ThSiO4 (I41/a) (gap: HSE06, wavelength: 589, thickness: 500) was studied in r2SCAN with independent particles and HSE06's gap, at 589 nm, where its refractive index at 589 nm, if that lies below the direct gap equals 1.90 and its birefringence at 589 nm, if that lies below the direct gap equals 0.017. Mg₂Mn₂Ta₂O₉ (P3̄c1, no. 165) (gap: HSE06, wavelength: 589, thickness: 500) was studied in r2SCAN with independent particles and HSE06's gap, at 589 nm, where its refractive index at 589 nm, if that lies below the direct gap equals 2.05 and its birefringence at 589 nm, if that lies below the direct gap equals 0.061.